First-principles data

Within PET-OMat-S (machine-learned potential), BeAg2TiSe4 (I-4, No. 82) is found to have a unit-cell volume of 380.8 Å³ and a number of formula units Z of 2.